Simulation summary

tetragonal La2ScGe2 (P4/mbm) | r²SCAN | cell volume (Z = 2): 262.6 Å³